Calculated properties

FeF3 (space group I4/mcm) | r²SCAN+U | magnetic moment per formula unit: 0.00 μB